formula & space group & system & method & remark & result \\
\hline
Sc$_2$Rh$_3$Zn & P$\bar{3}$m1 & - & r²SCAN & - & magnitude of e²qQ/h at the Zn site 2.89 MHz; highest NQR transition frequency for Zn 0.868 MHz \\
Tl$_2$AgSbCl$_6$ & P2$_1$/c & - & r2SCAN+rVV10 & - & magnitude of e²qQ/h at the Sb site 5.37 MHz; highest NQR transition frequency for Sb 1.57 MHz \\
RbNa$_2$PbF$_8$ & P2/m & - & r²SCAN & - & electron effective mass m$_n$* (density of states) 14 m0; CB effective density of states at 300 K 1.4e+21 cm⁻³; energy of the next same-spin conduction band above the lowest conduction band 1.65 eV; m$_{dh}$* 21 m0; N$_v$ at 300 K 2.4e+21 cm⁻³; VB1–VB2 splitting in the spin channel of the VBM 0.14 eV \\
Ca$_5$Cu$_2$In & I4/mcm & - & r²SCAN & - & lightness (L*) 84; CIE a* -1; CIELAB yellow-blue coordinate b* 3; chroma in the CIE L*a*b* colour space 4 \\
YPt3B2 & P6/mmm & - & r2SCAN+SOC & - & V/N 14.0 Å^3/atom \\
Na$_2$BaO & P4/nmm & - & r²SCAN & - & G 11 GPa; elastic modulus (E) 28 GPa \\
anti-Ruddlesden-Popper Sr4P2O & I4/mmm & - & HSE06 & - & calculated energy gap 1.92 eV \\
Sn$_2$SiF$_8$ & C2/m & - & r2SCAN+rVV10 & - & mass density 4.18 g cm⁻³ \\
Y4RuZn3 & P4/mmm & - & r²SCAN & - & second-order elastic constant C$_{11}$ 127 GPa; second-order elastic constant C$_{12}$ 52.4 GPa; second-order elastic constant C$_{13}$ 53.0 GPa; second-order elastic constant C$_{33}$ 101 GPa; second-order elastic constant C$_{44}$ 43.2 GPa; second-order elastic constant C$_{66}$ 43.2 GPa \\
YCuS$_2$ & P2$_1$2$_1$2$_1$ & - & r²SCAN & - & centre wavenumber of the strongest Raman band 281 cm-1; % of total integrated Raman intensity in the dominant peak 17; Raman scattering efficiency S of the strongest mode 860 ×10⁻⁹ per cm per sr; total Raman scattering efficiency 5100 ×10⁻⁹ per cm per sr; isotropic average of the electronic dielectric tensor 7.80 \\
Mg$_4$STe$_3$ & Cm & (001)-plane biaxial strain: +2% & r²SCAN & - & lowest Γ-point phonon frequency excluding acoustic modes (imaginary reported as negative) 46.58 cm-1; average high-frequency dielectric constant 4.776; mean long-wavelength refractive index 2.185 \\
AuLaO$_2$ & P2$_1$/m & - & PBEsol & - & V/N 18.9 Å^3/atom \\
SrS2 & I4/mcm & (100) surface, ending in S over Sr & r²SCAN & - & calculated surface band gap 1.67 eV \\
LaIn$_2$Al & P4/mmm & - & r²SCAN & - & V/N 25.4 Å^3/atom \\
Sr$_2$RhPtIn$_4$ & Amm2 & - & r²SCAN & - & bare intraband plasma frequency ħω_p 4.29 eV; minimum principal-axis bare plasma energy ħω_p,min 3.44 eV; energy of the lowest plasmon mode 11.63 eV; plasmonic figure of merit −ε′/ε″ at 633 nm 0.20; fraction of incident sunlight absorbed by an opaque specimen 42 %; visible transmittance T$_{vis}$ at a film thickness of 10 nm 33 % \\
Hf$_3$ZrSe$_3$Te$_5$ & P3m1 & external pressure of 3 GPa & r2SCAN+D3(BJ) & - & unit cell dimension a 3.816 Å; cell length c 25.14 Å; mass density 7.863 g cm⁻³; average nearest-neighbor distance 2.752 Å \\
ThAgPO & P4/nmm & - & HSE06 with spin–orbit coupling & - & intrinsic S at 300 K -102 uV/K; intrinsic S at 600 K -63 uV/K; intrinsic S at 900 K -44 uV/K \\
amorphous Si72Ba23B5 oxide & - & - & r2SCAN+rVV10 & a learned potential made the glass & ρ 3.146 g cm⁻³; elastic modulus (E) 50.411 GPa; average cation coordination number 4.674; mean bond length 2.037 Å; per-atom formation energy -3.038 eV atom⁻¹ \\
Zr$_2$Ni$_2$GaBi & I$\bar{4}$2d & temp. 300 K & r²SCAN & - & lattice thermal conductivity κ$_L$ of an individual 100 nm crystallite along the a axis 5.4 W/(m·K); b-axis κ$_{ph}$ within one 100 nm crystallite 5.4 W/(m·K); single-grain lattice thermal conductivity κ$_l$ (c axis, 100 nm grain) 4.3 W/(m·K) \\
crystalline PtRu on amorphous Al2O3 with 2 O/nm² between them & - & - & r2SCAN with HSE06 band edges & a learned potential made the glass; doubtful & φ$_{Bp}$ 3.186 eV \\
KCdBO$_3$ & P6$_3$/mmc & - & r2SCAN with spin–orbit coupling & - & valence-band spin splitting 0.00 meV; VB spin-splitting coefficient α 0.00 eV Å; conduction band spin-splitting energy 0.00 meV; k-linear conduction-band spin-splitting coefficient 0.00 eV Å \\
ScPt$_3$Ga$_3$ & R$\bar{3}$ & - & r²SCAN & - & V/N 16.6 Å^3/atom \\
Pd$_5$Au$_6$Bi & Immm & - & r²SCAN & - & reflectance at 450 nm 53 %; reflectance at 550 nm 60 %; reflectance at 633 nm 64 %; reflectance at 650 nm 65 % \\
NiCoCrO$_4$ & P4$_1$ & - & r2SCAN+U & - & energy above the convex hull 49 meV atom⁻¹; mass density 5.65 g cm⁻³ \\
antifluorite Mg$_2$Sn & Fm$\bar{3}$m & Co incorporated on the Mg sublattice (CoMg), defect formation energy minimized over growth conditions & r2SCAN with HSE06 band edges & further charges may be stable & energy of formation for net charge -1 with the electron chemical potential at the VBM 1.62 eV \\
a-La$_2$O$_3$-Nb$_2$O$_5$-Ta$_2$O$_5$ (molar ratio 50:37:13) & - & - & r2SCAN+rVV10 & a learned potential made the glass & amorphous limit of thermal conductivity (Cahill–Pohl) at 300 K 0.75 W/(m·K); Cahill-Pohl minimum thermal conductivity at high temperature 0.81 W/(m·K); compressional wave velocity 4.37 km s⁻¹; shear wave speed 2.19 km s⁻¹ \\
Nd$_2$MoC$_2$ & P4$_2$/mnm & - & r²SCAN & - & imaginary part of the dielectric constant due to interband transitions at 3 eV 13; imaginary part of the dielectric constant due to interband transitions at 5 eV 10 \\
Y$_5$Ag$_2$Bi & I4/mcm & - & r²SCAN & - & total magnetic moment per atom 0.00 Bohr magnetons per atom \\
Bi$_{24}$O$_{33}$(AsO$_4$)$_2$ & P222 & - & r2SCAN shifted to the HSE06 gap & - & a-axis refractive index at 589 nm 2.40; refractive index along the b axis at 589 nm 2.42; refractive index n$_c$ at 589 nm 2.38 \\
HoPdBi & F-43m & Ho vacancy & r2SCAN with HSE06 band edges & 4f levels left out & acceptor level (0/−) above E$_v$ 0.01 eV; acceptor level (0/−) below E$_c$ 0.13 eV; double acceptor level (−/2−) above E$_v$ 0.03 eV; double acceptor level (−/2−) below E$_c$ 0.11 eV; triple acceptor level (2−/3−) above E$_v$ 0.07 eV; triple acceptor level (2−/3−) below E$_c$ 0.07 eV \\
Ba$_2$LaF$_7$ & P2$_1$/c & - & r²SCAN & - & splitting of the top two valence bands 0.00 eV \\
a-Si$_{0.65}$La$_{0.35}$O$_{0.48}$N$_{0.9}$ & - & - & r2SCAN+rVV10 & a learned potential made the glass; this method failed its lab check; its conductivities tend to be low & 100 K thermal conductivity by the Allen-Feldman (AF) method 0.332 W/(m·K); 150 K thermal conductivity by the Allen-Feldman (AF) method 0.474 W/(m·K); 200 K thermal conductivity by the Allen-Feldman (AF) method 0.580 W/(m·K); 250 K thermal conductivity by the Allen-Feldman (AF) method 0.660 W/(m·K); 400 K thermal conductivity by the Allen-Feldman (AF) method 0.800 W/(m·K); 500 K thermal conductivity by the Allen-Feldman (AF) method 0.849 W/(m·K) \\